{"compound": "CrS₂IO₈", "space_group": "C2/m", "method": "r2SCAN+U", "mean field temperature [K]": 21, "Curie Weiss temperature [K]": -24}